Simulation summary

HgZn3Se4 (P-43m) was studied in EV93, where its birefringence (extraordinary less ordinary index) equals 0.000.